## Ag<sub>3</sub>O (space group No. 162)
DFT (r2SCAN) results
highest phonon energy: 50 meV